At the r²SCAN+U level, Tl$_{2}$FeHfO$_{6}$ in R3, rhombohedral shows a ħω_p of 0.81 eV, a r.m.s. Fermi speed of 1.55 ×10⁵ m/s, a ρ·λ of 169 ×10⁻¹⁶ Ω m², a min. plasma freq. of 0.74 eV, a largest principal value of ω$_{p}$ of 0.94 eV and a resistivity × MFP along the best axis of 158 ×10⁻¹⁶ Ω m². According to r²SCAN+rVV10, KTl$_{2}$AsI$_{6}$ in R3, rhombohedral has an occupation n_3p per K atom of 6.0, a centre of gravity of the occupied K 3p states with respect to the top of the valence band of -13.13 eV, an occupation n_6s per Tl atom of 2.0, a centre of gravity of the occupied Tl 6s states with respect to the top of the valence band of -3.96 eV, an occupation n_6p per Tl atom of 0.9 and an occupation n_4s per As atom of 2.0. At the r²SCAN+rVV10 with HSE06 band edges level, Al(110) (Fm$\bar{3}$m) deposited on ZnS(110) (F$\bar{4}$3m) (remark: this method failed a lab check: a barrier's change between two metals on one substrate) shows a barrier height Φ$_{Bn}$ of 1.20 eV and a barrier height Φ$_{Bp}$ of 2.21 eV. Experimentally, Al on ZnS has a Schottky barrier for electrons of 0.8 eV (298 K, vacuum-cleaved surface, photoresponse). At the r²SCAN level, WFe$_{4}$Ni in F$\bar{4}$3m, cubic shows a CIELAB lightness of 81, a CIELAB a* (+ red, − green) of 1, a b* (CIELAB color) of 4 and a C* value in CIELAB color space of 4.